Formula & Space group & Case & Functional & Remark & Thermoelectric power (TEP) at 900 K with doping of 1e+18 per cubic centimetre [μV K⁻¹] & Thermoelectric power (TEP) at 900 K with doping of 1e+19 per cubic centimetre [μV K⁻¹] & Thermoelectric power (TEP) at 900 K with doping of 1e+20 per cubic centimetre [μV K⁻¹] \\
\hline
BaAg2GeSeS3 & Cm & n-type carriers & r2SCAN + spin-orbit coupling & The undoped crystal's own electrons and holes change the coefficient by 10 μV/K or more up to 10¹⁸ per cm³ at 900 K, and the second set's often at heavier doping and lower temperature too. Those values hang on the gap, and on giving electrons and holes the same relaxation time. r2SCAN usually makes a gap too narrow. HSE06 gives these bands a gap of 1.44 eV & -444 & -262 & -113 \\